Calculated properties

compound, symmetry, method, PBEsol vibrational entropy S_vib at 298 K [J/(mol K)], "lowest phonon frequency at cell-doubling q-points (PBEsol, negative if imaginary) [cm-1]", highest Γ-point phonon frequency without LO-TO splitting (PBEsol) [cm-1], ⟨ω_ph⟩ from PBEsol [cm-1], harmonic ZPVE at the GGA-PBEsol level [meV/atom], "ratio of upper to lower edge frequency of the lowest phonon band gap (PBEsol, 1 if no gap)"
TlSmS2, R-3m, "PBEsol, harmonic", 164.8, 32, 259, 139, 25.8, 1.21
TmAgSn, P-62m, "PBEsol, harmonic", 130.8, 25, 171, 108, 20.2, 1
half-Heusler MgAuSn, F-43m, "PBEsol, harmonic", 117.9, 48, 210, 136, 25.3, 1.07